Computed values

crystal & space group & system & functional & result \\
\hline
CNbSi & P4/nmm, no. 129 & - & PBEsol & near-Fermi-level density of states (DOS, window half-width ≈ 0.2 eV) 0.457 states/eV per atom \\
B$_{4}$LaRu$_{6}$Y & P6/mmm, no. 191 & - & LDA & mean atomic volume 12.8 A^3/atom \\
Ta2TiC3 & P-3m1 & +3% uniaxial strain along [0001] & PBEsol & mean atomic volume 10.8 A^3/atom \\
B2 RuTi & Pm$\bar{3}$m, no. 221 & -0.5% equibiaxial strain in (001) & PBEsol & in-plane ρ$_{0}$ × λ (⊥ c) 14.10 10⁻¹⁶ Ω m²; ρ$_{0λ}$ along c 14.62 10⁻¹⁶ Ω m²; strain energy per atom 1.054 meV per atom; ⟨σ$_{∥}$⟩ (tension positive) -2.422 GPa \\
AgLiO$_{2}$ & Cmme, no. 67 & - & r2SCAN+rVV10 & mean atomic volume 11.0 A^3/atom \\
O$_{4}$SiSn & P2, no. 3 & - & PBE & mean atomic volume 15.5 A^3/atom \\
Li$_{3}$Sb & Fm$\bar{3}$m, no. 225 & - & PBEsol & wavenumber of the lowest-lying optical phonon at the Brillouin zone centre (negative if imaginary) 179.0 cm⁻¹ \\
Bi$_{2}$CsInMg & I$\bar{4}$m2, no. 119 & - & r2SCAN+rVV10 & mean atomic volume 35.8 A^3/atom \\
OsSiV$_{6}$ & Pm$\bar{3}$, no. 200 & - & r²SCAN & E$_{form}$ -0.43 eV per atom \\
AcCuCl4 & P4/nbm & - & HSE06 & calculated minimum direct energy gap 4.43 eV \\
ILaS & P6$_{3}$mc, no. 186 & - & HSE06 & calculated bandgap energy 3.56 eV \\
CoO$_{2}$Sr & Pnma, no. 62 & double counting: following, kelvin: 600 & PBEsol+DMFT at 600 K & proportion of states on the magnetic ions at the poorer edge of the DMFT band gap, defined as 0 if the gap is absent or set by a broad band 0.0 %; average long-lived magnetic moment of the Co atoms from DMFT 2.8 μ_B \\
SrZn$_{5}$ & P6/mmm, no. 191 & - & PBEsol & single-crystal elastic constant C33 143.4 GPa; single-crystal elastic constant C44 48.70 GPa; isotropic Poisson ratio (VRH) 0.264; longitudinal wave velocity of the polycrystalline aggregate 4.220 km s⁻¹; transverse acoustic velocity v$_{T}$ in polycrystalline form 2.390 km s⁻¹; Θ$_{D}$ (elastic) 302.8 K \\
ClDyO & R$\bar{3}$m, no. 166 & temperature: 300 & Boltzmann equation in r2SCAN+rVV10 & κ$_{l}$,avg (300 K, phonon BTE, r2SCAN) 13.43 W m⁻¹ K⁻¹; lattice thermal conductivity along the least conductive direction at 300 K (BTE, r2SCAN) 1.46 W m⁻¹ K⁻¹; r2SCAN+rVV10 anisotropy ratio (max/min) of the lattice thermal conductivity at 300 K 13.3; mean relative phonon linewidth at 300 K (dispersion-corrected r2SCAN) 1.0 %; r2SCAN BTE coherent share of κ$_{lat}$ at 300 K 0.0 % \\
BiCsF$_{2}$O & C2/m, no. 12 & - & r²SCAN & E$_{form}$ -2.29 eV per atom \\
Pb2HfTiO6 & Pmm2 & +2.4% biaxial strain in the (001) plane, other dimensions held & r²SCAN & calculated bandgap energy 2.70 eV \\
Na3Cu2SbO6 & C2/m & - & r²SCAN & mass density 5.09 g/cm3; E$_{hull}$ (compound itself excluded from the hull) 10 meV per atom; cohesive energy 4.01 eV per atom \\
B$_{28}$O$_{29}$S$_{14}$Si$_{4}$ & P3, no. 143 & - & r2SCAN+rVV10 & magnetic moment per atom 0.00 Bohr magnetons per atom \\
B1 LuS & - & +0.75% equibiaxial strain in (001) & r²SCAN & in-plane ρ$_{0}$ × λ (⊥ c) 9.652 10⁻¹⁶ Ω m²; ρ$_{0λ}$ along c 9.188 10⁻¹⁶ Ω m²; strain energy per atom 2.003 meV per atom; ⟨σ$_{∥}$⟩ (tension positive) 2.107 GPa \\
TlCuMnS2 & I-4m2 & - & r²SCAN & effective hole mass m$_{h}$* along the direction of largest mass 11.99 m_0; energy separation to the next band at the valence band maximum 0.03 eV; closest approach in energy of the next band to the lowest conduction band in the vicinity of the CBM 0.19 eV; smallest energy separation to the next band among states near the valence band maximum 0.00 eV; energy separation between the CBM and the opposite-spin conduction band edge 0.00 eV; magnitude of the exchange splitting of the valence band edge 0.00 eV \\
F–Si–O–Si–H dimer structure & - & - & r2SCAN ΔSCF with a full core hole & shift of the oxygen 1s core level -0.70 eV; Si 2p XPS shift of the left-hand atom 1.82 eV \\
1T-CNb$_{2}$S$_{2}$ & - & sheet, N = 3 layers & PBE+D3(BJ) & cleavage energy E$_{cl}$ 0.57 J/m2 \\
CaFe2ZrO6 & R3 & - & LDA & calculated minimum direct band gap 0.613 eV \\
KRuAs & P4/nmm & - & r2SCAN+rVV10 & magnetic moment per atom 0.00 Bohr magnetons per atom \\